First-principles data

With r²SCAN, we obtain for UBC (uranium borocarbide) (space group Cmcm) a net magnetic moment of 0.00 μB/atom.
With r2SCAN+rVV10, we obtain for RbTe4 (space group P21/c) a bulk modulus of 18 GPa.
With r2SCAN+rVV10, we obtain for the Ti(10-11)–single-layer GeS interface (remark: the sheet didn't stay whole) a unrelaxed work of separation of 5.49 J/m², a work function of the contact of 4.32 eV and a change of vacuum level on adding the sheet of 0.156 eV.
With r2SCAN+rVV10, we obtain for Sc3BiO6 (space group P2/c) a volume of 12.8 Å³/atom.
Calculations on PdNb2 (space group Fmmm) with PBEsol+DMFT yield a largest lasting moment of a d shell in the paramagnet of 0.069 μB, a largest instantaneous moment of a d shell of 1.744 μB and a mass enhancement of the quasiparticles of 1.107.
With r²SCAN, we obtain for NaLa3SiS7 (space group P63) an energy above hull of 0.0 meV/atom, a cohesive energy of 5.18 eV/atom and a density of 4.16 g/cm³.
With r2SCAN+rVV10 with HSE06 band edges, we obtain for an I4/mmm Ca4P2O(001)/Fm-3m PbS(100) junction a valence offset (film less substrate) of -0.73 eV.
With r²SCAN, we obtain for the (001) surface of Y2MgGe2 (space group P4/mbm) (ending in 2 Y over MgGe2) a work function of 3.53 eV.